Computed values

formula  space group  functional  remark  result
tetragonal Cl2S  P-421m, #113  r2SCAN+rVV10  -  conventional cell volume (6 atoms) 166.1 Å³; volume per atom 27.69 Å³
monoclinic GdO3Sc  P21/m, #11  r2SCAN  -  conventional cell volume (Z = 2) 140.3 Å³
Cu  Fm-3m  r2SCAN  -  conventional cell volume 46.23 Å³; number of atoms in the cell 4
Na6SiS  P-6m2  PBEsol  -  conventional cell volume (8 atoms) 199.7 Å³
tetragonal AlNaO4Si  I-4, #82  HSE06  -  conventional cell volume (Z = 2) 188.0 Å³
monoclinic Bi4SSe2  C2/m, #12  r2SCAN+D3(BJ)  -  conventional cell volume 418.9 Å³; number of formula units Z 2
triclinic O2TeZn3  P1, #1  r2SCAN+rVV10  -  conventional cell volume (Z = 13) 1359 Å³; volume per atom 17.42 Å³
monoclinic GaInTe4Zn  C2, #5  PET-MAD-S 1.6 (machine-learned potential)  -  conventional cell volume (Z = 2) 451.3 Å³
antiperovskite Ca3GeN  -  PBEsol  -  conventional cell volume (Z = 1) 107.4 Å³
orthorhombic BaCaSn  Pnma, #62  r2SCAN+rVV10  -  conventional cell volume 451.2 Å³; number of formula units Z 4
hexagonal Sb3Te4  P63/m, #176  MACE-MPA-0 (machine-learned potential)  -  conventional cell volume (Z = 2) 485.3 Å³
rhombohedral Al2O6SrZr  R32, #155  PBE  -  conventional cell volume (hexagonal axes, 30 atoms) 315.8 Å³
tetragonal Ni2Si2Ta  I4/mmm, #139  PET-OMat-S (machine-learned potential)  -  conventional cell volume 128.9 Å³; number of atoms in the cell 10
ZrTiO4  P21212  rigid-ion Morse (force field)  -  conventional cell volume 138.2 Å³; number of atoms in the cell 12; volume per atom 11.52 Å³
orthorhombic I  -  LAK  -  conventional cell volume (8 atoms) 369.3 Å³; volume per atom 46.16 Å³
cubic Co3O4  -  PET-OMat-S (machine-learned potential)  not the ground state  conventional cell volume (Z = 8) 539.0 Å³
tetragonal ILa4MgMn4  P4/m, #83  PBE  -  conventional cell volume (10 atoms) 260.3 Å³; volume per atom 26.03 Å³
rhombohedral Ga2In2N5Sb  R3m, #160  GFN1-xTB (tight binding)  -  conventional cell volume (hexagonal axes) 451.7 Å³; number of formula units Z 3
triclinic B26Be2HfMg3  P-1, #2  r2SCAN  -  conventional cell volume 266.6 Å³; number of atoms in the cell 32; volume per atom 8.330 Å³
tetragonal BIn2LaRu2  P4/mmm, #123  BEEF-vdW  -  conventional cell volume 115.3 Å³; number of atoms in the cell 6
orthorhombic O4SiTi  Cmmm, #65  rigid-ion Morse (force field)  -  conventional cell volume (12 atoms) 112.4 Å³
RbPd5Sb3  Cmcm  r2SCAN  -  conventional cell volume (Z = 4) 784.1 Å³
chalcopyrite CuGaTe2  I-42d  vdW-DF2  -  conventional cell volume (16 atoms) 501.9 Å³
Rb2MgSb4O12  R-3  r2SCAN+rVV10  -  conventional cell volume (hexagonal axes) 792.3 Å³; number of atoms in the cell 57
BaCaZrTiO6  F-43m  SevenNet-0 (machine-learned potential)  -  conventional cell volume 545.2 Å³; number of formula units Z 4
monoclinic AsClI2MgZn2  Pm, #6  PET-OMAD-S+D3(BJ) (machine-learned potential)  -  conventional cell volume 193.1 Å³; number of atoms in the cell 7
Au5Cu3Sn8  P-3m1  PET-OMat-S (machine-learned potential)  -  conventional cell volume (16 atoms) 354.9 Å³; volume per atom 22.18 Å³
Li2CdSiS2Te2  C2  WC  -  conventional cell volume (16 atoms) 394.2 Å³
tetragonal BF4Li  I41/amd, #141  r2SCAN  -  conventional cell volume 228.5 Å³; number of formula units Z 4
NaGeTaO5  C2/c  MACE-MPA-0 (machine-learned potential)  -  conventional cell volume (32 atoms) 432.1 Å³
tetragonal CaIrO3  I4/mcm, #140  PBE  -  conventional cell volume 240.8 Å³; number of atoms in the cell 20; volume per atom 12.04 Å³
Ag2BiSbTe4  I-4m2  r2SCAN+rVV10  -  conventional cell volume (16 atoms) 456.0 Å³; volume per atom 28.50 Å³